Within r2SCAN, Heusler InHfPd2 is found to have a total magnetic moment of 0.00 μB per formula unit.
NaMnO2 (Pmmn) was studied in r²SCAN+U, where its total magnetic moment equals 0.00 μB per formula unit.
LiGdUF8 (I-4) was studied in r²SCAN+U (remark: the magnetic order is undecided), where its total magnetic moment equals 5.00 μB per formula unit.
Within r2SCAN, Ti8PdAs4Te8 (P3m1) is found to have a total magnetic moment of 0.00 μB per formula unit.
Within MGGAC, CsNa2CeCl6 (R3) (remark: another spin order may be lower) is found to have a total magnetic moment of 1.0 μB per formula unit.
Ca2AuBi intermetallic (P4/mmm) was studied in PBE, where its total magnetic moment equals 0.00 μB per formula unit.
Within r²SCAN+U, CuRb2Cl2F2 (I4/mmm) is found to have a total magnetic moment of 0.00 μB per formula unit.
Within r2SCAN, Ag2FeO4 (silver iron oxide) (Fd-3m) is found to have a total magnetic moment of 0.00 μB per formula unit.
Within PBE, KF2 (potassium fluoride) (P4/mmm) is found to have a total magnetic moment of 1.00 μB per formula unit.
CsMnWBr6 (cesium manganese tungsten bromide) (Pmma) was studied in r²SCAN+U+rVV10, where its total magnetic moment equals 0.00 μB per formula unit.
Within r2SCAN, Co4FePtNi12 (P-1) (remark: another spin order may be lower) is found to have a total magnetic moment of 19.47 μB per formula unit.
MnRu5Ga4 intermetallic (P4/mmm) was studied in r2SCAN, where its total magnetic moment equals 0.00 μB per formula unit.
α-ferrous sulfate (Cmcm) was studied in PBE (remark: other calculations of this phase find no net moment), where its total magnetic moment equals 4.00 μB per formula unit.
Y3MoO6 (yttrium molybdenum oxide) (R-3) was studied in r2SCAN, where its total magnetic moment equals 0.00 μB per formula unit.
Within HSE06+D3, AgHgSBr (Pmma) is found to have a total magnetic moment of 0.00 μB per formula unit.
Ba8Pt5 (R-3m) was studied in r2SCAN, where its total magnetic moment equals 0.00 μB per formula unit.
Within TM, WCo2 intermetallic (Fd-3m) (remark: another spin order may be lower) is found to have a total magnetic moment of 1.37 μB per formula unit.
Within rVV10, VMoBr6 (vanadium molybdenum bromide) (P-31m) (remark: another spin order may be lower) is found to have a total magnetic moment of 4.07 μB per formula unit.
CoCu2 (P-3m1) was studied in BLYP, where its total magnetic moment equals 1.58 μB per formula unit.
Within r2SCAN, Ca2LaIrO6 (P21/c) is found to have a total magnetic moment of 2.0 μB per formula unit.
Within vdW-DF-cx, η-Ni2Ti4O is found to have a total magnetic moment of 0.38 μB per formula unit.
AgBiTe2 (silver bismuth telluride) (P63mc) was studied in r²SCAN+rVV10, where its total magnetic moment equals 0.00 μB per formula unit.
Within r²SCAN+rVV10, CoMnSe3 (C2/m) is found to have a total magnetic moment of 4.0 μB per formula unit.
Within r2SCAN, Ni21Ge2B6 (Fm-3m) is found to have a total magnetic moment of 1.52 μB per formula unit.
Within r²SCAN+rVV10, Y6RhTe2 (yttrium rhodium telluride) (P-62m) is found to have a total magnetic moment of 0.88 μB per formula unit.
Within r2SCAN, SrP2O6 (strontium metaphosphate) (Fdd2) is found to have a total magnetic moment of 0.00 μB per formula unit.
KZr2N3 (potassium zirconium nitride) (P-3m1) was studied in r2SCAN, where its total magnetic moment equals 0.00 μB per formula unit.
AcPuTe2 (actinium plutonium telluride) (R-3m) was studied in r²SCAN+rVV10, where its total magnetic moment equals 5.9 μB per formula unit.
Co2GaGe (cobalt gallium germanide) (Fm-3m) was studied in WC, where its total magnetic moment equals 1.22 μB per formula unit.
VMnCo3Sn (P-3m1) was studied in r2SCAN, where its total magnetic moment equals 7.00 μB per formula unit.
Within r2SCAN, Zr11Co4Al9 (Cmmm) is found to have a total magnetic moment of 0.00 μB per formula unit.
Sc2CuAuSi2 (scandium copper gold silicide) (P3m1) was studied in r2SCAN, where its total magnetic moment equals 0.00 μB per formula unit.